Simulation summary

Crystal	Symmetry	System	Theory	Remark	Result
monoclinic Ca3MgNi2	C2/m, #12	-	r²SCAN+rVV10	-	average Bader volume of Ca 23.7 Å³; average Bader volume of Mg 17.4 Å³; average Bader volume of Ni 35.7 Å³
monoclinic methylammonium hexafluorosilicate	C2/c, #15	at 3 GPa	rVV10	-	mean atomic volume 7.6 Å³/atom
monoclinic CaY4S7	Cm, #8	-	r2SCAN	-	B/G 2.08; longitudinal elastic wave velocity (vl) 5.73 km s⁻¹; shear wave velocity 3.10 km s⁻¹; mean sound speed 3.46 km s⁻¹; T_Debye 361 K; theoretical minimum κL 0.82 W/(m K)
monoclinic Bi3InMo2O12	C2/c, #15	H interstitial (H_i), in the growth that favours it most	r²SCAN with HSE06 band edges	-	formation energy at the VBM for charge state +1 -1.78 eV; formation energy at the VBM for charge state 0 1.21 eV; formation energy at the VBM for charge state -1 4.97 eV
half-Heusler ZrIrSb	-	-	r2SCAN	-	shear modulus of elasticity 76.8 GPa; elastic modulus (E) 199 GPa; ν 0.30; density ρ 10.6 g/cm³; hydrostatic bulk modulus 162 GPa; universal elastic anisotropy index 0.01
monoclinic PtCu2Ga2	C2/m, #12	-	r2SCAN	-	magnitude of the Ga quadrupole coupling constant 22.1 MHz; highest nuclear quadrupole resonance frequency of gallium 12.4 MHz
Ti6W3NiPd2	Immm	-	EAM (force field)	-	bulk elastic modulus 176 GPa
rhombohedral CeTh3O8	R-3m, #166	temperature: 300	Boltzmann equation in the hybrid HSE06	-	average κL at 300 K (HSE06, BTE) 9.24 W/(m K); lowest directional lattice thermal conductivity at 300 K from the Boltzmann transport equation with HSE06 8.93 W/(m K); κL anisotropy (max/min) at 300 K from the HSE06 phonon BTE 1.05; HSE06 mean relative line width of the phonon modes at 300 K from the Peierls-Boltzmann equation 2.40 %; relative weight of the Wigner coherence term in κ_lat at 300 K (BTE with the HSE06 hybrid functional) 9.92 %
monoclinic LiBi4Sb3O14	C2/c, #15	-	HSE06	-	calculated band gap Eg 3.57 eV
rhombohedral In3Al2P2As3	R3m, #160	-	HSE06	-	mean atomic volume 25.1 Å³/atom
wurtzite GaN	P63mc	Sn on Ga's site next to interstitial H	HSE06	-	metastable ε(2+/+) − Ev 2.56 eV; metastable Ec − ε(2+/+) 0.63 eV; metastable ε(+/0) − Ev 1.63 eV; metastable donor ionization energy (+/0) 1.57 eV
PbTe0.886Se0.114	Fm-3m	random alloy	r²SCAN+rVV10	-	mixing energy 5.8 meV per atom; regular-solution interaction parameter 0.115 eV per shared site; density ρ 8.14 g/cm³; volume in excess of the Vegard's law prediction 0.1 %
monoclinic Ca2Rh3O8	C2/m, #12	(31-1) facet, 2 O termination above Rh, from the bulk band edges	r2SCAN	-	CBM depth below vacuum 4.82 eV
rhombohedral Tl2CaSnO6	R3, #146	-	r2SCAN	-	zz component of the Ca electric-field-gradient tensor in its principal axis system 1.13 ×10²¹ V/m²; quadrupole asymmetry parameter for calcium 0.00; magnitude of the Ca quadrupole coupling constant 1.11 MHz; highest nuclear quadrupole resonance frequency of calcium 0.239 MHz; zz component of the Sn electric-field-gradient tensor in its principal axis system 1.09 ×10²¹ V/m²; quadrupole asymmetry parameter for tin 0.00
FeRuSi2	P21	-	r2SCAN	-	formation energy from the elements -0.45 eV/atom
cubic Ba3Cu4Al4	I-43m, #217	-	r2SCAN	-	zz component of the Ba electric-field-gradient tensor in its principal axis system -16.0 ×10²¹ V/m²; quadrupole asymmetry parameter for barium 0.00; magnitude of the Ba quadrupole coupling constant 91.5 MHz; highest nuclear quadrupole resonance frequency of barium 45.7 MHz; zz component of the Cu electric-field-gradient tensor in its principal axis system -2.66 ×10²¹ V/m²; quadrupole asymmetry parameter for copper 0.00
orthorhombic Pt3Cr3Te4	Cmmm, #65	-	r2SCAN	-	net spin moment 0.53 μB per atom
triclinic C12H10Cl2HgN2	P-1, #2	-	r²SCAN+rVV10	-	average Bader volume of N 13.0 Å³; average Bader volume of H 6.1 Å³; average Bader volume of Hg 21.8 Å³; average Bader volume of C 10.3 Å³; average Bader volume of Cl 32.3 Å³
KV4(P4O13)(PO4)(P2O7)	P-1	-	r²SCAN+U shifted to the HSE06 gap	-	RI at 589 nm (30° from the c axis) 1.69; real part of the refractive index at 589 nm with the electric field 18° off the a axis 1.71; RI at 589 nm (65° from the c axis) 1.75
tetragonal Mn2FeIn	P4/mmm, #123	-	HISS	doubtful: this method may have relaxed the cell to another structure than the given one; without LO-TO splitting	maximum zone-center phonon frequency (no LO-TO splitting) 217 cm-1
cubic In3AlSb4	P-43m, #215	-	r²SCAN+rVV10	-	mass-specific heat capacity at 300 K 0.223 kJ/(kg K)
monoclinic Pd2Ag3Au2	C2/m, #12	-	r2SCAN	-	elastic stiffness C11 191 GPa; elastic stiffness C12 123 GPa; elastic stiffness C13 103 GPa; elastic stiffness C22 171 GPa; elastic stiffness C23 122 GPa; elastic stiffness C33 191 GPa
Y3Ge7	Cmmm	-	r2SCAN	-	hyperbolic window width ΔE 0.00 eV; chroma C* 6; lightness L* 83; redness (a*) 0.00; CIE 1976 colour parameter b* 6; smallest principal plasma frequency ħω_p 2.73 eV
sulvanite Cu3VS4	-	-	r2SCAN	-	pressure coefficient of the band gap dE_g/dP 13.4 meV/GPa; calculated band-gap deformation potential dE_g/d ln V -0.62 eV; calculated direct-gap volume deformation potential aV -1.19 eV; hydrostatic bulk modulus 46.7 GPa